Simulation summary

## hexagonal VWTe₄ (space group P6̄m2, no. 187)
r2SCAN+rVV10 results
unit cell volume (Z = 1): 155.4 Å³
volume per atom: 25.90 Å³

## rhombohedral Ga₄NPSb₂ (space group R3m, no. 160)
PET-OMat-S (machine-learned potential) results
volume of the unit cell (hexagonal axes, Z = 3): 546.6 Å³

## L10 PtNi (space group P4/mmm, no. 123)
DFT-r2SCAN results
unit cell volume: 26.24 Å³
number of atoms in the cell: 2

## Hg3SnSe2F6 (space group P-3m1)
r2SCAN+rVV10 results
unit-cell volume (12 atoms): 237.2 Å³
volume per atom: 19.77 Å³

## monoclinic BiSb₃Te₆ (space group Pm, no. 6)
MACE-MPA-0+D3(BJ) (machine-learned potential) results
cell volume: 321.8 Å³
number of atoms in the cell: 10

## monoclinic ZnHg₂Cd₂Se₅ (space group Cm, no. 8)
DFT-PBEsol results
volume of the conventional unit cell: 542.4 Å³
number of formula units Z: 2

## tetragonal Pd₅VTe (space group P4/mmm, no. 123)
CHGNet 0.3.0 (machine-learned potential) results
cell volume V (7 atoms): 120.2 Å³

## K2PbP4O12 (space group I-4)
DFT-r2SCAN results
unit cell volume: 566.2 Å³
number of formula units Z: 2